Simulation summary

We ran LDA on hexagonal AlAsCaO (P63mc) and found that its directionally averaged hole effective mass (harmonic mean) is 0.319 m_0.
When trigonal Cs3ErO8V2 (P-3m1) is calculated with r²SCAN+SOC (remark: doubtful), the directionally averaged hole effective mass (harmonic mean) is 3.806 m_0.
We ran revTPSS on monoclinic Cs2InSb (P21/m) (uniaxial strain ε = -1% along [010]) and found that its directionally averaged hole effective mass (harmonic mean) is 1.190 m_0.
We ran r2SCAN on Bi2Te3O10 (C2/c) and found that its directionally averaged hole effective mass (harmonic mean) is 1.730 m_0.
We ran r²SCAN+D3(BJ) on tetragonal CaB2O4 (calcium metaborate) (I4/m) and found that its directionally averaged hole effective mass (harmonic mean) is 1.786 m_0.
When trigonal MgS2Zn (P3m1) (2/2 SL) is calculated with mTASK, the directionally averaged hole effective mass (harmonic mean) is 0.676 m_0.
When rhombohedral Al2BiGaO6 (R3) (1/1 SL) is calculated with LDA, the directionally averaged hole effective mass (harmonic mean) is 1.669 m_0.
When monoclinic Br2FKSn (P21/m) is calculated with vdW-DF2, the directionally averaged hole effective mass (harmonic mean) is 1.048 m_0.
We ran MGGAC on tetragonal AgCl2Na (P-4m2) (remark: doubtful) and found that its directionally averaged hole effective mass (harmonic mean) is 2.353 m_0.
When Pb2Ge2SeSTe2 (Pm) is calculated with r2SCAN (remark: doubtful), the directionally averaged hole effective mass (harmonic mean) is 0.370 m_0.
When triclinic C22H18O2 (P-1) (external pressure of 0.5 GPa) is calculated with rev-vdW-DF2 (remark: doubtful), the directionally averaged hole effective mass (harmonic mean) is 3.807 m_0.
We ran HSE06+D3 on fcc argon (remark: doubtful) and found that its directionally averaged hole effective mass (harmonic mean) is 3.732 m_0.